DFT results

We ran r2SCAN on Cd$_{2}$AsP in P2$_{1}$2$_{1}$2$_{1}$, #19 and found that its volume of the conventional unit cell is 364.0 Å³, its number of formula units Z is 4 and its volume per atom is 22.75 Å³. When HfMoGe in Pnma, #62 is calculated with r2SCAN+D3(BJ), the volume of the conventional unit cell (12 atoms) is 202.2 Å³ and the volume per atom is 16.85 Å³. We ran HSE06 on IrP3O9 in P-1 and found that its volume of the conventional unit cell is 373.9 Å³ and its number of atoms in the cell is 26. We ran PBEsol on NbCo$_{2}$Zn in Fm-3m, #225 and found that its volume of the conventional unit cell is 199.4 Å³ and its number of formula units Z is 4. We ran r2SCAN on HfPdNi in I4mm, #107 and found that its volume of the conventional unit cell is 92.03 Å³, its number of formula units Z is 2 and its volume per atom is 15.34 Å³. When Ba$_{3}$MgTa$_{2}$O$_{9}$ in P-3m1, #164 is calculated with r2SCAN, the volume of the conventional unit cell is 205.5 Å³, the number of atoms in the cell is 15 and the volume per atom is 13.70 Å³. We ran PBE on Gd$_{4}$Mg$_{3}$Au$_{9}$ in Pm-3m, #221 and found that its volume of the conventional unit cell is 341.1 Å³ and its number of formula units Z is 1. We ran r2SCAN+rVV10 on Pd3Sn2Sb in Cmcm and found that its volume of the conventional unit cell is 479.3 Å³ and its number of atoms in the cell is 24. We ran PBEsol on Hf$_{2}$AuC in R3m, #160 and found that its volume of the conventional unit cell (hexagonal axes) is 191.9 Å³ and its number of atoms in the cell is 12. When Rb$_{2}$AgF$_{4}$ in Cmce, #64 is calculated with r2SCAN, the volume of the conventional unit cell (Z = 4) is 538.7 Å³ and the volume per atom is 19.24 Å³. We ran MACE-MPA-0 (machine-learned potential) on Au$_{3}$Ag in Cmmm, #65 and found that its volume of the conventional unit cell (8 atoms) is 144.1 Å³ and its volume per atom is 18.02 Å³. When Ga$_{4}$Al$_{3}$PAs$_{6}$ in R3m, #160 is calculated with SevenNet-0 (machine-learned potential), the volume of the conventional unit cell (hexagonal axes) is 974.5 Å³, the number of atoms in the cell is 42 and the volume per atom is 23.20 Å³. We ran r2SCAN on SrCaYBiO$_{6}$ in P222, #16 and found that its volume of the conventional unit cell (Z = 4) is 581.2 Å³. We ran r2SCAN on URe2Si2 in I4/mmm and found that its volume of the conventional unit cell (10 atoms) is 170.3 Å³. We ran PBE on NbW$_{2}$Mo$_{3}$C$_{6}$ in P3m1, #156 and found that its volume of the conventional unit cell (Z = 1) is 127.8 Å³ and its volume per atom is 10.65 Å³. When Al2S3 in Cc is calculated with PBEsol, the volume of the conventional unit cell is 425.6 Å³ and the number of atoms in the cell is 20. When CuZr in Cm, #8 is calculated with PET-OMAD-S (machine-learned potential), the volume of the conventional unit cell (Z = 8) is 269.9 Å³. When CuMoO$_{3}$ in C2/c, #15 is calculated with r2SCAN+rVV10, the volume of the conventional unit cell (80 atoms) is 926.4 Å³. We ran r2SCAN on BaNi$_{4}$As$_{3}$ in P4/mmm, #123 and found that its volume of the conventional unit cell is 139.5 Å³ and its number of atoms in the cell is 8. When rock salt SrPo is calculated with r2SCAN+rVV10, the volume of the conventional unit cell is 316.0 Å³, the number of formula units Z is 4 and the volume per atom is 39.50 Å³. We ran PET-OMAD-S (machine-learned potential) on Ca3SiS in Pm-3m and found that its volume of the conventional unit cell (5 atoms) is 139.0 Å³. When Zr$_{2}$BI$_{2}$ in P-3m1, #164 is calculated with r2SCAN+rVV10, the volume of the conventional unit cell (Z = 1) is 120.4 Å³. We ran r2SCAN on MgAgZn$_{3}$ in P2$_{1}$/m, #11 and found that its volume of the conventional unit cell is 163.3 Å³ and its number of formula units Z is 2. When Sr$_{2}$HfS$_{4}$ in I4/mmm, #139 is calculated with r2SCAN+rVV10, the volume of the conventional unit cell is 357.7 Å³, the number of atoms in the cell is 14 and the volume per atom is 25.55 Å³.